Calculated properties

With r²SCAN, we obtain for CaCu₂Al₄ (Pnma, No. 62) a shortest Cu–Al bond length of 2.42 Å and a shortest Ca–Cu bond length of 3.16 Å.
Calculations on Ta₂Mn₃Al (P4/mmm, No. 123) (-3.6% biaxial (110) strain at constant perpendicular cell length) with LDA yield a mean density of states in a window of roughly ±0.2 eV centred on EF of 0.997 states/eV per atom, a spin polarization near EF of -49.91 % and a largest atomic spin magnetic moment of 0.652 Bohr magnetons.